First-principles data

hybrid DFT (HSE06) predicts that Sr2NF (R-3m) has a magnetic moment of 0.00 μB per formula unit.

DFT (r2SCAN) gives MnPd3O8 (P2/m) (remark: the magnetic order is undecided) a total magnetic moment of 0.00 μB/formula unit.

DFT (r2SCAN) predicts that orthorhombic LaGaO3 has a total magnetic moment of 0.00 μB per formula unit.

DFT (PBEsol) predicts that CrFe3Ir4 (I4/mmm) (remark: doubtful) has a magnetic moment per formula unit of 4.73 μB.

r2SCAN+rVV10 predicts that BiVSb14Te24 (Cm) (remark: the magnetic order is undecided) has a M_tot of 2.15 μB per formula unit.

r2SCAN+U gives LiCoTiBr6 (C2) (remark: the magnetic order is undecided) a net moment of 0.00 μB/formula unit.

DFT (r2SCAN) predicts that CaPd2P2 (I4/mmm) has a magnetic moment per formula unit of 0.00 μB.

DFT (r2SCAN) predicts that PbTaF7 (P21/m) has a net magnetic moment of 0.00 μB per formula unit.

DFT (r2SCAN) predicts that LiGaGe6Te2 (P3m1) has a net magnetic moment of 0.00 μB per formula unit.

r2SCANh predicts that TlLa15In15IrO48 (P1) has a total spin moment of 0.00 μB/formula unit.

r2SCAN+rVV10 gives LiLaSnBi (P4/nmm) a magnetic moment per formula unit of 0.00 μB.

DFT (PBEsol) gives Mn3Zn2Al (P4/mmm) (remark: another spin order may be lower) a net moment per formula unit of 8.41 μB.